Calculated properties

| Formula | Symmetry | Case | Theory | Remark | Result |
|---|---|---|---|---|---|
| ZrTi3In3 | P63/m, hexagonal | - | DFT (r2SCAN) | - | (ρλ)_max (worst transport axis) 41.2 ×10⁻¹⁶ Ω m²; spin polarization P of the electric current 0.0 % |
| CrAu4 | I4/m, tetragonal | - | DFT (PBEsol) | - | spin-resolved plasma frequency ω_p (each spin) 3.0 eV; density of states at the Fermi level per spin 0.14 per eV per atom; electron–phonon coupling constant λ for each spin channel 0.12; transport EPC parameter in each spin channel 0.12 |
| Sc7IrBr12 | R-3, rhombohedral | - | r2SCAN+rVV10 | - | DOS at E_F with SOC 0.51 per eV per atom |
| CaYAgTe3 | Pnma, orthorhombic | - | r2SCAN+rVV10 | - | F_vib(50 K) 19 meV per atom; F_vib(100 K) 12 meV per atom; F_vib(200 K) -16 meV per atom; F_vib(298 K) -56 meV per atom; F_vib(600 K) -222 meV per atom; F_vib(1000 K) -503 meV per atom |
| LaMgAl11O19 | P63mc, hexagonal | - | DFT (r2SCAN) | - | vibrational frequency with the highest IR intensity 431 1/cm; IR intensity of the most intense mode 3358 km/mol; total IR intensity 25059 km/mol; wavenumber of the highest-lying longitudinal polar phonon 887 1/cm |
| Ti2MoNi | Fm-3m | on the lattice of Ti2MoAl | DFT (PBEsol) | - | mean density of states in a window of roughly ±0.2 eV centred on E_F 0.584 states/eV per atom; average band velocity magnitude at E_F 3.120 10⁵ m/s; highest spin moment of any atom 0.000 μB; direction-averaged ω_p 3.262 eV; orientation-averaged ρλ product 16.52 10⁻¹⁶ Ω m² |
| Tb3FeGaS7 | P63, hexagonal | - | r2SCAN and HSE06 | - | static ε_r 15.9 |
| RbPSe6 | Pca21, orthorhombic | - | revPBE | it relaxed far from the starting structure | theoretical VBM–CBM gap 1.75 eV |
| ZrTiZn4 | F-43m | Li substituting for Zn, 1 in 16 | PET-OMat-S (machine-learned potential) | - | substitution energy E_sub 0.55 eV |
| Sc2Pt2Al3Si | Cm, monoclinic | - | DFT (r2SCAN) | - | (ρλ)_max (worst transport axis) 48.4 ×10⁻¹⁶ Ω m² |
| Ba3SmRhO6 | R-3c | - | DFT (r2SCAN) | - | formation energy from the elements -2.72 eV/atom |
| Ca6GaN5 | P63/mcm, hexagonal | at 300 K | DFT (r2SCAN) | - | frequency below which phonons contribute 50% of κ_L in 100 nm grains 94 1/cm; frequency below which phonons contribute 90% of κ_L in 100 nm grains 231 1/cm |